Calculations on Ni2AlGe3 (P-4m2) with DFT-PBEsol yield a magnetic moment of 0.00 μB per formula unit. With DFT-r2SCAN, we obtain for NiPd2F6 (P42/mnm) a magnetic moment of 0.00 μB per formula unit.